Computed values

Q: What does r2SCAN give for KPbBrF2 (Cmcm)?
A: The cell volume per atom is 22.6 Å3/atom.

Q: What does r2SCAN give for BaTaSbO6 (P-31c)?
A: The square root of the c-axis mean-square displacement (MSD) of Ba at 298 K is 0.083 Å, the square root of the mean-square displacement (MSD) of Ba along an axis normal to c at 298 K is 0.113 Å, the square root of the c-axis mean-square displacement (MSD) of Ta at 298 K is 0.103 Å, the square root of the mean-square displacement (MSD) of Ta along an axis normal to c at 298 K is 0.071 Å, the square root of the c-axis mean-square displacement (MSD) of Sb at 298 K is 0.086 Å and the square root of the mean-square displacement (MSD) of Sb along an axis normal to c at 298 K is 0.071 Å.

Task: estimate the r2SCAN result for potassium bismuthate (Pn-3).
Answer: per-atom electron population of the occupied O(2p) states 5.0 and oxygen 2p band centre (filled states only, valence band top at zero) -1.47 eV

Q: What does r²SCAN+rVV10 give for Cs3CaGe2Cl9 (P-3m1)?
A: The average QTAIM atomic volume of Cs is 38.0 Å3, the average QTAIM atomic volume of Ca is 12.6 Å3, the average QTAIM atomic volume of Ge is 15.6 Å3 and the average QTAIM atomic volume of Cl is 31.9 Å3.

Q: What does HSE06 give for C8H22Al2F2N2O8P2 (P-1)?
A: The ion-clamped dielectric constant is 2.23, the index of refraction is 1.49, the Δn is 0.013, the below-gap reflectance is 0.039 and the electronic polarisability is 29.2 Å³ per formula unit.

Task: estimate the SevenNet-0 (machine-learned potential) result for the F_O defect (4-fold site) in CaCu2O3 (Pmmn) (1 of 24 replaced).
Answer: substitutional energy -1.00 eV

Task: estimate the r2SCAN result for Ca2Ni3Sn5 (Cmc2_1).
Answer: DOS at the Fermi level (SOC included) 0.29 per eV per atom

Task: estimate the r²SCAN+rVV10 result for Sr2Ca2Sb2O (I4/mmm).
Answer: energy separation between the two highest valence bands 0.00 eV

Q: What does r2SCAN give for LaZn2Al2 (I4/mmm)?
A: The enthalpy of formation is -0.51 eV per atom.

Measurements on MnSeO4 (CuSO4 type, Pnma) find an ordered moment of 5 μB (for Mn, neutron diffraction).
Task: estimate the HSE06 result for manganese selenate (Pmn2_1).
Answer: max. abs. magnetic moment per Mn atom (within atomic spheres) 4.27 μ_B

Task: estimate the r²SCAN+rVV10 result for the 1L-PdS2/Co(0001) interface (remark: the sheet didn't stay whole).
Answer: energy per unit area to separate the interface into unrelaxed slabs 2.185 J/m2, interlayer spacing at the contact 1.943 Å, work function Φ of the contact 5.116 eV and vacuum-level shift ΔE_vac upon sheet adsorption 0.171 eV

Q: What does r²SCAN + spin-orbit coupling give for holes in AgAlSeS (Cc)?
A: The S at carrier concentration 1e+18 cm⁻³ and T = 600 K is 762 uV/K, the S at carrier concentration 1e+19 cm⁻³ and T = 600 K is 564 uV/K, the S at carrier concentration 1e+20 cm⁻³ and T = 600 K is 367 uV/K and the S at carrier concentration 1e+21 cm⁻³ and T = 600 K is 177 uV/K.